Computed values

r²SCAN with HSE06 band edges predicts that an arsenic-site vacancy in Cd$_{2}$Si$_{2}$AsP$_{3}$ in #5 (in the growth that favours it most) has a defect formation energy of the +3 charge state for E$_{F}$ at the valence band edge of 1.47 eV, a defect formation energy of the +2 charge state for E$_{F}$ at the valence band edge of 1.65 eV, a defect formation energy of the +1 charge state for E$_{F}$ at the valence band edge of 1.87 eV, a defect formation energy of the 0 charge state for E$_{F}$ at the valence band edge of 2.54 eV, a defect formation energy of the -1 charge state for E$_{F}$ at the valence band edge of 3.30 eV and a defect formation energy of the -2 charge state for E$_{F}$ at the valence band edge of 5.25 eV.